compound, symmetry, theory, remark, "E_ads(dissociated H2O, adjacent fragments, r2SCAN) [eV]"
(10-10) AlZr4N3 surface, P6_3/mmc, DFT (r2SCAN), "on (10−10), O next to Zr, H to Al and Zr", -2.07
(101) UNiGe surface, Pnma, DFT (r2SCAN), "on (101), next to U", -1.33